Simulation summary

At the HSE06 level, ReEuH9 in Cmcm shows a calculated band gap E_g of 2.52 eV.
According to HSE06, InO in I4/mmm has a calculated band gap E_g of 1.62 eV.
According to HSE06, SnGe3Se2Te2 in R3m (-2.25% [1-100] uniaxial strain) has a calculated band gap E_g of 0.37 eV.
At the LDA level, Al7InN2P6 in Pmm2 (+2.4% [010] uniaxial strain) shows a calculated band gap E_g of 0.00 eV.
According to LDA, SnSb2Te4 in R-3m (pressurized to 1.5 GPa) (remark: doubtful: the gap is so narrow that the bands may be crossed or inverted) has a calculated band gap E_g of 0.03 eV.
According to TPSSh, Nb2Rh2AlSb in I-42d (on the lattice of Nb2Rh2InSb) has a calculated band gap E_g of 0.74 eV.
According to HSE06, Zn4HgCdS6 in P3m1 has a calculated band gap E_g of 1.81 eV.
According to HSE06, K2Co(H2P2O7)2·2H2O in P-1 has a calculated band gap E_g of 5.14 eV.
At the r2SCAN level, CdAl2GeO6 in C2/c shows a calculated band gap E_g of 2.95 eV.
According to r2SCAN+D4, Na2KRbS2 in P4mm has a calculated band gap E_g of 3.00 eV.
According to r2SCAN, SnMg2SiN4 in I-42m (pressurized to 20 GPa) has a calculated band gap E_g of 2.48 eV.
At the HSE06 level, ZnBeMo2N4 in P3m1 shows a calculated band gap E_g of 1.01 eV.
According to r2SCAN, Ca2As2O7 in P-1 has a calculated band gap E_g of 4.31 eV.
At the r2SCAN level, Au3CuCa2Ge4 in P-4m2 shows a calculated band gap E_g of 0.00 eV.
According to HSE06, Mg2IrBi in P4/mmm has a calculated band gap E_g of 0.00 eV.
According to PBEsol, Au2InGaS4 in P2221 has a calculated band gap E_g of 0.00 eV.
According to HSE12s, AlCu2Pt in F-43m has a calculated band gap E_g of 0.00 eV.
According to WC, Zn3Hg2MgSe6 in Pmm2 has a calculated band gap E_g of 0.31 eV.
According to PBEsol, CdK4As2 in R-3m has a calculated band gap E_g of 0.64 eV.
According to TPSSh, Al6InP7 in R3m has a calculated band gap E_g of 1.61 eV.
According to LDA (VWN), Mg2Ge in P4/nmm has a calculated band gap E_g of 0.00 eV. Measurements on Mg2Ge (antifluorite, Fm-3m) find a band gap of 0.54 eV (298 K, indirect).
According to r2SCAN+rVV10, ScC3N5 in P21/c has a calculated band gap E_g of 2.03 eV.
According to HSE06, Mo2InCuO8 in P-1 has a calculated band gap E_g of 2.63 eV.
At the HSE06 level, Tb2Li3SbS6 in C2/m (remark: 4f levels left out) shows a calculated band gap E_g of 2.57 eV.